DFT results

r2SCAN + SOC predicts that trigonal Br6CsPbY (P312) has a valence spin splitting of 81 meV and a conduction spin splitting of 320 meV.
r²SCAN gives rhombohedral CCr2Ir (R3m) an electrons per atom (filled shells, Cr 3d) of 5.1, a band centre from the Fermi level (filled shells, Cr 3d) of -2.85 eV, an electrons per atom (filled shells, Ir 5d) of 7.8, a band centre from the Fermi level (filled shells, Ir 5d) of -3.64 eV, an electrons per atom (filled shells, C 2p) of 3.2 and a band centre from the Fermi level (filled shells, C 2p) of -5.17 eV.
r2SCAN+U gives monoclinic BiO6SbV (C2/c) a Curie temperature of 2.1 K, a mean field temperature of 3.1 K, a Curie Weiss temperature of 3.1 K, a magnon bandwidth of 2.6 meV, a spin wave stiffness of 4.5 meV Å² and an exchange stiffness of 0.02 pJ/m.
r2SCAN+rVV10 gives rhombohedral As2Ge4Te7 (R-3m) an energy above hull of 38 meV/atom, a cohesive energy of 3.08 eV/atom, a density of 6.30 g/cm³ and a formation energy with spin-orbit coupling of -0.002 eV/atom. Measurements on it find a density of 6.3 g/cm³ (trigonal, X-ray density).
r2SCAN+U+rVV10 predicts that trigonal Br6InMnY (P-31c) has a hole mass (in the ab plane) of 1.4 m_e and a hole mass (along c) of 0.65 m_e.
PET-OMat-S (machine-learned potential) predicts that tetragonal AgGe2SrZn (I-4m2) has a volume of 21.5 Å³/atom.
CHGNet 0.3.0 (machine-learned potential) gives MoZrTi2O8 (P422) a lowest optical phonon at the zone centre (negative if imaginary) of 127.4 cm⁻¹.
HSE06 + SOC predicts that InAsSb (Sb content 37.5%)/InPSb (Sb content 62.5%) (substrate: InAs0.625Sb0.375(001)) (remark: a layer has next to no gap) has a hole barrier from the first layer into the second of -0.067 eV.
HSE predicts that O vacancy in amorphous Si4O5N2 (remark: this method missed its lab check in oxides; a learned potential made the glass; HSE06 spreads holes too much in silica; only 2 of 6 sites gave a value) has a standard deviation over sites of the vertical level above valence band (charge 0 to +1) of 0.38 eV.
r2SCAN+rVV10 predicts that monoclinic Ba2Bi4Mg2Th (C2/m) has a formation energy of -0.89 eV/atom.
PET-MAD-S 1.6 (machine-learned potential) predicts that MgZn2O3 (I-4m2) (-2.25% biaxial strain in the (110) plane, other dimensions held) has an energy relative to the unstrained cell of 11.17 meV/atom and a mean in-plane stress, positive in tension of -7.054 GPa.
r2SCAN+SOC gives monoclinic Pb4Pd3Pt (Pm) a density of states within about 0.2 eV of the Fermi level of 0.356 states/eV per atom.
r²SCAN gives AgIr3O9 (P21/m) a states at the Fermi level of 0.56 per eV per atom.
r2SCAN+U predicts that Li2PuMo2O10 (P-1) has a magnetisation of 0.10 T.
r²SCAN gives orthorhombic GaSi3V12 (Pmmm) an elastic constant (C44) of 68.2 GPa, an elastic constant (C55) of 70.4 GPa and an elastic constant (C66) of 71.0 GPa.
r2SCAN+rVV10 gives monoclinic Be2MgTe3 (Cc) (remark: without LO-TO splitting) a highest zone-center phonon of 461 cm-1.
GGA-PBEsol predicts that monoclinic Al3AsIn4P6 (Cm) has a longitudinal speed of sound in a polycrystal of 5.487 km/s, a transverse speed of sound in a polycrystal of 3.006 km/s and an elastic Debye temperature of 348.6 K.
r²SCAN gives the (001) surface of Ru2Si (C2/m) (ending in Ru over Ru and Si) a tensile surface stress averaged over directions of 0.8 N/m.
PET-OMat-S (machine-learned potential) predicts that tetragonal Cu2HfY3 (P4/mmm) has a lowest optical phonon at the zone centre (negative if imaginary) of 63.16 cm⁻¹.
r²SCAN gives TiV2Si6 (C222) an electrons per atom (filled shells, Ti 3d) of 3.3, a band centre from the Fermi level (filled shells, Ti 3d) of -2.16 eV, an electrons per atom (filled shells, V 3d) of 4.2, a band centre from the Fermi level (filled shells, V 3d) of -2.00 eV, an electrons per atom (filled shells, Si 3p) of 2.8 and a band centre from the Fermi level (filled shells, Si 3p) of -4.51 eV.
r2SCAN+rVV10 predicts that In2TeS2 (I41md) (at 600 K) has a lattice thermal conductivity (a) of 0.80 W/(m K), a lattice thermal conductivity (b) of 0.80 W/(m K) and a lattice thermal conductivity (c) of 0.82 W/(m K).
r²SCAN predicts that ScCu6Si2 (P4/mmm) has a shear modulus of 48.0 GPa, a Young's modulus of 129 GPa, a Poisson ratio of 0.35, a density of 6.75 g/cm³, a hydrostatic bulk modulus of 138 GPa and a universal anisotropy index of 2.6.
HSE predicts that Y_Zr in ordered Hf0.5Zr0.5O2 (Pc) (chemically ordered alloy) (remark: the host may rearrange around Y_Zr(+1); shallow levels aren't counted) has a highest stable charge of 1 e.
r²SCAN predicts that Al in dilute solid solution in hexagonal C2SiTi3 (P63/mmc) (remark: it replaces Si; with a chemical potential of -0.65 eV for the replaced atom) has a heat of solution from its element of -0.44 eV.